## Y2Pt (Pnma)
r²SCAN results
spectral width of the hyperbolic region: 0.00 eV
CIE 1976 a,b chroma: 13
CIE 1976 lightness (L*): 77
a*: -2
colour coordinate b*: 12
smallest principal value of ħω_p: 1.81 eV

## CaNiGe (Pnma)
r²SCAN results
spectral width of the hyperbolic region: 0.00 eV
CIE 1976 a,b chroma: 8
CIE 1976 lightness (L*): 67
a*: 5
colour coordinate b*: -6
smallest principal value of ħω_p: 3.04 eV